crystal & case & theory & result \\
\hline
beta′-ZnCu & - & revTPSS & electronic density of states near the Fermi level (within about 0.2 eV) 0.241 states/eV per atom; mean magnitude of the group velocity on the Fermi surface 13.60 10⁵ m/s \\
fluorite-type Ga$_2$Au & [001] axis strained by +2.4%, remaining dimensions unchanged & r2SCAN meta-GGA & electronic density of states near the Fermi level (within about 0.2 eV) 0.299 states/eV per atom; mean magnitude of the group velocity on the Fermi surface 11.58 10⁵ m/s; directionally averaged bare plasma frequency 7.707 eV; Drude ħω_p (ab-plane component) 7.618 eV; Drude plasma energy ħω_p along the c axis 7.883 eV; orientation-averaged ρλ product 10.39 10⁻¹⁶ Ω m² \\